When Y2ZnAl2 (C2/m, monoclinic) is calculated with r2SCAN meta-GGA, the ΔE_hull is 0.0 meV/atom, the energy of cohesion is 3.88 eV per atom, the Fermi-level density of states is 0.43 per eV per atom, the γ_band is 5.00 mJ/(mol K²) and the density is 4.43 g/cm3. We ran r2SCAN meta-GGA on Mg2TaRh5B2 (P4/mbm, tetragonal) and found that its ΔE_hull is 29 meV/atom, its energy of cohesion is 5.70 eV per atom, its Fermi-level density of states is 0.24 per eV per atom, its γ_band is 5.5 mJ/(mol K²), its density is 9.56 g/cm3 and its formation energy E_f calculated with spin–orbit coupling (SOC) is -0.608 eV per atom. When NpFe2Si2 (I4/mmm) is calculated with r2SCAN meta-GGA, the ΔE_hull is 0.0 meV/atom, the energy of cohesion is 5.05 eV per atom, the Fermi-level density of states is 0.44 per eV per atom, the γ_band is 5.25 mJ/(mol K²), the density is 8.56 g/cm3 and the formation energy E_f calculated with spin–orbit coupling (SOC) is -0.434 eV per atom. We ran r2SCAN meta-GGA on CoNiP (P4/nmm) and found that its ΔE_hull is 82 meV/atom, its energy of cohesion is 4.68 eV per atom, its Fermi-level density of states is 0.14 per eV per atom, its γ_band is 0.96 mJ/(mol K²) and its density is 7.72 g/cm3. We ran PBEsol+DMFT on SrRuN3 (Cmcm, orthorhombic) and found that its electronic specific-heat coefficient γ is 4.680 mJ/(mol K²). We ran r2SCAN meta-GGA on LaMg2MnN4 (Pmn21, orthorhombic) and found that its constant-volume heat capacity (Cv, 50 K) is 21.6 J/(mol K), its constant-volume heat capacity (Cv, 100 K) is 56.0 J/(mol K), its constant-volume heat capacity (Cv, 200 K) is 116.0 J/(mol K), its constant-volume heat capacity (Cv, 298 K) is 149.6 J/(mol K), its constant-volume heat capacity (Cv, 600 K) is 184.0 J/(mol K) and its constant-volume heat capacity (Cv, 1000 K) is 193.6 J/(mol K). We ran r2SCAN meta-GGA on Hg3BeS4 (I-42m, tetragonal) and found that its phonon entropy Sph(50 K) is 70.4 J/(mol K), its phonon entropy Sph(100 K) is 132.0 J/(mol K), its phonon entropy Sph(200 K) is 227.2 J/(mol K), its phonon entropy Sph(298 K) is 295.2 J/(mol K), its phonon entropy Sph(600 K) is 426.4 J/(mol K) and its phonon entropy Sph(1000 K) is 526.4 J/(mol K). When Ba4Al3TiO4(PO4)4F4 (P-1) is calculated with r2SCAN meta-GGA, the ΔE_hull is 78 meV/atom, the energy of cohesion is 5.73 eV per atom, the Fermi-level density of states is 0.07 per eV per atom, the γ_band is 6.1 mJ/(mol K²) and the density is 4.41 g/cm3. When Sr2Ca3Ga4 (P21/c) is calculated with r2SCAN meta-GGA, the ΔE_hull is 34 meV/atom, the energy of cohesion is 2.81 eV per atom, the Fermi-level density of states is 0.69 per eV per atom, the γ_band is 14.58 mJ/(mol K²) and the density is 3.51 g/cm3. We ran r2SCAN meta-GGA on LiPa5S8 (C2, monoclinic) and found that its ΔE_hull is 71 meV/atom, its energy of cohesion is 5.87 eV per atom, its Fermi-level density of states is 0.61 per eV per atom, its γ_band is 20.2 mJ/(mol K²), its density is 8.28 g/cm3 and its formation energy E_f calculated with spin–orbit coupling (SOC) is -1.790 eV per atom. When LaNi2PN (Cmcm, orthorhombic) is calculated with PBEsol+DMFT, the electronic specific-heat coefficient γ is 9.795 mJ/(mol K²). We ran PBEsol+DMFT on molybdenum mononitride (MoN) (P63/mmc, hexagonal) and found that its electronic specific-heat coefficient γ is 1.922 mJ/(mol K²). We ran r2SCAN+rVV10 on high-temperature germanium disulfide (GeS2) and found that its constant-volume heat capacity (Cv, 50 K) is 19.5 J/(mol K), its constant-volume heat capacity (Cv, 100 K) is 36.3 J/(mol K), its constant-volume heat capacity (Cv, 200 K) is 57.0 J/(mol K), its constant-volume heat capacity (Cv, 298 K) is 65.4 J/(mol K), its constant-volume heat capacity (Cv, 600 K) is 72.3 J/(mol K) and its constant-volume heat capacity (Cv, 1000 K) is 73.8 J/(mol K). When GeS2 (phase not stated) is measured, the heat capacity is 15.702 cal/(mol K) (298 K). We ran r2SCAN meta-GGA on Sr2Cu6Al3 (R-3c) and found that its ΔE_hull is 73 meV/atom, its energy of cohesion is 3.62 eV per atom, its Fermi-level density of states is 0.33 per eV per atom, its γ_band is 8.6 mJ/(mol K²) and its density is 5.46 g/cm3. When NiRu3Ir12 (P4/mmm, tetragonal) is calculated with r2SCAN meta-GGA, the ΔE_hull is 17 meV/atom, the energy of cohesion is 6.84 eV per atom, the Fermi-level density of states is 0.85 per eV per atom, the γ_band is 32.0 mJ/(mol K²), the density is 19.94 g/cm3 and the formation energy E_f calculated with spin–orbit coupling (SOC) is -0.031 eV per atom. We ran r2SCAN meta-GGA on Sr4Pt3Zn (Pmm2, orthorhombic) and found that its ΔE_hull is 33 meV/atom, its energy of cohesion is 3.98 eV per atom, its Fermi-level density of states is 0.42 per eV per atom, its γ_band is 8.00 mJ/(mol K²), its density is 7.55 g/cm3 and its formation energy E_f calculated with spin–orbit coupling (SOC) is -0.721 eV per atom. When PdCu4Al5 (P4/mmm, tetragonal) is calculated with r2SCAN meta-GGA, the ΔE_hull is 44 meV/atom, the energy of cohesion is 4.10 eV per atom, the Fermi-level density of states is 0.21 per eV per atom, the γ_band is 5.0 mJ/(mol K²) and the density is 6.23 g/cm3. When TiCu2Zn2 (Immm, orthorhombic) is calculated with r2SCAN meta-GGA, the ΔE_hull is 83 meV/atom, the energy of cohesion is 3.19 eV per atom, the Fermi-level density of states is 0.46 per eV per atom, the γ_band is 5.45 mJ/(mol K²) and the density is 7.51 g/cm3. When V5Ru6Sb (C2/m, monoclinic) is calculated with r2SCAN meta-GGA, the ΔE_hull is 42 meV/atom, the energy of cohesion is 5.58 eV per atom, the Fermi-level density of states is 0.44 per eV per atom, the γ_band is 12.5 mJ/(mol K²), the density is 9.74 g/cm3 and the formation energy E_f calculated with spin–orbit coupling (SOC) is -0.273 eV per atom. We ran PBEsol+DMFT on ZrMoSe4 (C2/m, monoclinic) and found that its electronic specific-heat coefficient γ is 29.292 mJ/(mol K²). When La4CoBi2 (I4/mmm) is calculated with PBEsol+DMFT, the electronic specific-heat coefficient γ is 16.065 mJ/(mol K²). We ran r2SCAN meta-GGA on Tb4FeGa6Ge6 (Im-3m, cubic) and found that its phonon entropy Sph(50 K) is 87 J/(mol K), its phonon entropy Sph(100 K) is 258 J/(mol K), its phonon entropy Sph(200 K) is 508 J/(mol K), its phonon entropy Sph(298 K) is 670 J/(mol K), its phonon entropy Sph(600 K) is 960 J/(mol K) and its phonon entropy Sph(1000 K) is 1175 J/(mol K). We ran r2SCAN+rVV10 on In5Ga2Bi4 (P-1, triclinic) and found that its ΔE_hull is 95 meV/atom, its energy of cohesion is 2.61 eV per atom, its Fermi-level density of states is 0.32 per eV per atom, its γ_band is 8.4 mJ/(mol K²), its density is 8.25 g/cm3 and its formation energy E_f calculated with spin–orbit coupling (SOC) is 0.064 eV per atom. We ran r2SCAN meta-GGA on Yb2Tl (Pnma, orthorhombic) and found that its ΔE_hull is 0.0 meV/atom, its energy of cohesion is 2.48 eV per atom, its Fermi-level density of states is 1.45 per eV per atom, its γ_band is 10.23 mJ/(mol K²), its density is 10.37 g/cm3 and its formation energy E_f calculated with spin–orbit coupling (SOC) is -0.493 eV per atom.